DFT results

r²SCAN+rVV10 gives CrGe2F6 in P-1 a unit-cell volume (9 atoms) of 139.9 Å³.

GFN1-xTB (tight binding) gives Co3NiSi4 in R3 a unit cell volume (hexagonal axes) of 280.5 Å³ and a number of atoms in the cell of 24.

optB88-vdW gives BiSbSeTe2 in R3m a unit cell volume (hexagonal axes, Z = 3) of 504.9 Å³ and a volume per atom of 33.66 Å³.

DFT-PBE gives NbRh3 in Pm-3m a unit cell volume of 58.93 Å³ and a number of formula units Z of 1.

DFT-PBEsol predicts that Sr3Ge2O7 in I4/mmm has a unit cell volume of 290.4 Å³ and a number of formula units Z of 2.

DFT-r2SCAN gives Ba3Cu2S2F4 in Fmmm a cell volume of 906.4 Å³ and a number of formula units Z of 4.

DFT-PBEsol gives WC-type niobium nitride in P-6m2 a unit cell volume (Z = 1) of 21.28 Å³.

DFT-r2SCAN predicts that BaIr2Ga5 in Immm has a volume of the conventional unit cell of 328.8 Å³ and a number of atoms in the cell of 16.

DFT-r2SCAN gives La3FeIn in Pm-3m a volume of the conventional unit cell of 144.8 Å³ and a number of atoms in the cell of 5.

DFT (LDA) gives BaSr3Sb2O in I4mm a cell volume of 420.8 Å³ and a number of formula units Z of 2.

PET-OMat-S (machine-learned potential) gives BaAg2GeSi in I4mm a volume of the conventional unit cell of 228.5 Å³, a number of atoms in the cell of 10 and a volume per atom of 22.85 Å³.

r²SCAN+D4 predicts that Mg3Cd3Te5Se in Cm has a unit-cell volume of 790.7 Å³ and a number of formula units Z of 2.